DFT results

According to optPBE-vdW, Co3Zn2Pb intermetallic (No. 164) has a cell volume V (6 atoms) of 82.35 Å³. At the r2SCAN level, Na2CdOTe (P4/mmm) shows a volume of the unit cell (5 atoms) of 96.75 Å³. According to mBEEF, HfRu2Cu intermetallic (No. 123) has a volume of the unit cell of 57.12 Å³ and a number of formula units Z of 1. At the r2SCAN level, L12 Fe3Ge shows a unit cell volume (4 atoms) of 49.16 Å³. At the PBEsol level, KNaFeF4 (potassium sodium iron fluoride) (No. 38) shows a unit cell volume (14 atoms) of 206.5 Å³. At the r2SCAN level, CaIr2Al9 intermetallic (No. 141) shows a unit cell volume (48 atoms) of 793.4 Å³ and a volume per atom of 16.53 Å³. At the r2SCAN+D3 level, beta-pyrochlore CsOs2O6 shows a unit-cell volume of 1041 Å³ and a number of atoms in the cell of 72. At the MACE-MPA-0 (machine-learned potential) level, Pb2SnSe3 (I4/mmm) shows a conventional cell volume of 352.5 Å³, a number of atoms in the cell of 12 and a volume per atom of 29.37 Å³. At the HSEsol level, Cs2TlYI6 (cesium thallium yttrium iodide) (No. 225) shows a unit-cell volume (Z = 4) of 1982 Å³. At the PBEsol level, SnSi3 (tin silicide) (No. 59) shows a cell volume of 185.8 Å³, a number of atoms in the cell of 8 and a volume per atom of 23.22 Å³. At the MACE-MPA-0 (machine-learned potential) level, ScYAl2O6 (scandium yttrium aluminum oxide) (No. 155) shows a cell volume (hexagonal axes) of 301.0 Å³ and a number of formula units Z of 3. At the BEEF-vdW level, face-centered cubic lead shows a volume of the unit cell of 133.1 Å³ and a number of atoms in the cell of 4.